Calculated properties

PBEsol+D3(BJ) gives Al2In3N5 (space group I-4m2) a volume of the conventional unit cell (20 atoms) of 260.9 Å³ and a volume per atom of 13.04 Å³.
r²SCAN predicts that TlZrB (space group P-6m2) has a cell volume V of 104.8 Å³, a number of formula units Z of 2 and a volume per atom of 17.46 Å³.
GGA-PBE gives LuGaO3 (space group C2/m) a conventional cell volume (Z = 4) of 250.9 Å³ and a volume per atom of 12.54 Å³.
BEEF-vdW gives YCuPdIn (space group F-43m) a volume of the unit cell of 313.4 Å³ and a number of atoms in the cell of 16.